Task: estimate the HSE06 result for Ag3Be6O6(BO3) (P-62m).
Answer: cell volume (Z = 1) 171.0 Å³

Q: What does r2SCAN+U give for ludwigite (Mg2FeO2(BO3))?
A: The unit cell volume is 343.1 Å³ and the number of formula units Z is 4.

Q: What does AM05 give for zinc-blende AlP?
A: The unit cell volume (8 atoms) is 165.8 Å³.

Task: estimate the r²SCAN result for BiTa2O6F (Imma).
Answer: unit cell volume 572.4 Å³ and number of atoms in the cell 40

Task: estimate the optB86b-vdW result for Pt2Te3 (R-3m).
Answer: unit cell volume (hexagonal axes, Z = 6) 723.9 Å³

Q: What does r²SCAN give for RbFeCl3 (Pm-3m)?
A: The unit cell volume is 120.0 Å³ and the number of atoms in the cell is 5.

Task: estimate the PBEsol result for CuAgAl2Te4 (C2).
Answer: volume of the unit cell (16 atoms) 453.9 Å³

Task: estimate the r²SCAN result for Ti2Ga2Al (P4/m).
Answer: unit cell volume 155.4 Å³, number of formula units Z 2 and volume per atom 15.54 Å³

Q: What does PBEsol give for Sc4HfRu (P4/mmm)?
A: The unit cell volume is 126.1 Å³ and the number of formula units Z is 1.

Task: estimate the MACE-MPA-0 (machine-learned potential) result for NaBaOH (P4/nmm).
Answer: unit-cell volume (8 atoms) 143.5 Å³

Q: What does r²SCAN give for Ca2ZnAs2 (Pm)?
A: The cell volume is 1046 Å³ and the number of atoms in the cell is 45.

Q: What does r²SCAN give for Sr3PO4N (Fmm2)?
A: The volume of the conventional unit cell is 1027 Å³ and the number of atoms in the cell is 72.

Task: estimate the r2SCAN+D3(BJ) result for InAl3P2As2 (Cm).
Answer: conventional cell volume (16 atoms) 361.6 Å³

Task: estimate the MACE-MPA-0 (machine-learned potential) result for Sc4Co3Ga (P4/mmm).
Answer: unit-cell volume 129.7 Å³ and number of atoms in the cell 8

Task: estimate the r²SCAN result for Ta2HfAsP2 (Amm2).
Answer: cell volume V (Z = 2) 205.2 Å³ and volume per atom 17.10 Å³

Q: What does PET-OMAD-S (machine-learned potential) give for SnGeO4 (I41md)?
A: The cell volume V is 259.5 Å³, the number of formula units Z is 4 and the volume per atom is 10.81 Å³.